Calculated properties

ScAl3N4 in P3m1; PET-OMat-S (machine-learned potential); conventional cell volume: 92.72 Å³; number of formula units Z: 1
Hf2AgN3 in P-3m1, trigonal; LDA; conventional cell volume: 72.89 Å³; number of atoms in the cell: 6
InKTe in Cmcm, orthorhombic; r2SCAN; conventional cell volume: 443.1 Å³; number of atoms in the cell: 12; volume per atom: 36.93 Å³
AlP in Cmc21, orthorhombic; HSEsol; conventional cell volume: 499.4 Å³; number of formula units Z: 12
Ta4Ru3RhGa2Al2 in Imm2; HSE06; conventional cell volume (Z = 2): 361.2 Å³; volume per atom: 15.05 Å³
CaVSiO4 in Pnma; r2SCAN; conventional cell volume: 348.0 Å³; number of atoms in the cell: 28
AgMg3C4O12 in C2, monoclinic; r2SCAN; conventional cell volume: 404.0 Å³; number of formula units Z: 2
IrMg2As in F-43m, cubic; r²SCAN+rVV10; conventional cell volume: 253.6 Å³; number of atoms in the cell: 16
FeMnKSe2 in Pmn21, orthorhombic; r2SCAN; conventional cell volume (10 atoms): 227.0 Å³; volume per atom: 22.70 Å³
AlCuNi in Imma, orthorhombic; r2SCAN; conventional cell volume: 147.2 Å³; number of formula units Z: 4
CoPt2Ni9 in P4/mmm; r2SCAN; conventional cell volume: 137.8 Å³; number of atoms in the cell: 12; volume per atom: 11.48 Å³
BaIr2Pd in R3m; HISS; conventional cell volume (hexagonal axes, Z = 3): 273.3 Å³
Ta2NbRu in P4/mmm; PBEsol; conventional cell volume: 65.32 Å³; number of formula units Z: 1
Ni2Ti in Fd-3m, cubic; PBEsol; conventional cell volume: 290.0 Å³; number of atoms in the cell: 24
GdZnAsO in R-3m; SevenNet-0 (machine-learned potential); conventional cell volume (hexagonal axes, Z = 6): 436.9 Å³
Ni5Ta2 in Ibam, orthorhombic; r2SCAN; conventional cell volume: 348.6 Å³; number of formula units Z: 4
Y2Ta3S6 in R32, rhombohedral; r2SCAN; conventional cell volume (hexagonal axes, 33 atoms): 624.5 Å³
PtNi in Imm2, orthorhombic; EAM (force field); conventional cell volume (Z = 8): 202.4 Å³
Au3Fe2 in I4/mmm, tetragonal; MACE-MPA-0 (machine-learned potential); conventional cell volume: 157.7 Å³; number of atoms in the cell: 10
HfSi2 in P6/mmm; PET-MAD-S 1.6 (machine-learned potential); conventional cell volume: 48.06 Å³; number of formula units Z: 1; volume per atom: 16.02 Å³
CdAl2O4 in P21/m; SevenNet-l3i5+D3(BJ) (machine-learned potential); conventional cell volume: 146.2 Å³; number of formula units Z: 2; volume per atom: 10.45 Å³
Na2H2AsCl in Pm, monoclinic; PET-OMat-S (machine-learned potential); conventional cell volume (Z = 1): 122.5 Å³
V2YO6 in P-31m, trigonal; PET-OMat-S (machine-learned potential); conventional cell volume: 107.1 Å³; number of atoms in the cell: 9
CsLi2(OH)3 in P21/m; r2SCAN; conventional cell volume: 204.1 Å³; number of atoms in the cell: 18